Calculated properties

According to r2SCAN meta-GGA, HfZrTa₂Ge₂ (No. 107) (uniaxial [110] strain of +0.5%) has a lowest q = 0 optical phonon frequency ν_opt (minus sign if imaginary) of 99.83 cm⁻¹.
According to r2SCAN with HSE06 band edges, Dy substituting for Ba (DyBa) in cubic BZO (No. 221) (under the most favorable growth conditions for the defect) (remark: further charges may be stable) has a formation energy E_f of the defect with charge +1 for a Fermi level at the top of the valence band of -2.65 eV and a formation energy E_f of the defect with charge 0 for a Fermi level at the top of the valence band of 2.04 eV.